According to r²SCAN+U shifted to the HSE06 gap, the cesium nickel gallium fluoride CsNiGaF<sub>6</sub> (space group P312) has an ordinary refractive index at 589 nm of 1.45 and a refractive index at 589 nm for light polarized along c of 1.44.

According to r2SCAN, the manganese nickel indium nitride MnNi<sub>2</sub>InN (space group P4/mmm) has a magnitude of the Ni quadrupole coupling constant of 5.29 MHz, a highest Ni NQR frequency of 2.65 MHz, a principal EFG component V<sub>zz</sub> at the In site of 3.86 ×10²¹ V/m², a η<sub>Q</sub>(In) of 0.00, a magnitude of the In quadrupole coupling constant of 72.1 MHz and a highest In NQR frequency of 12.0 MHz.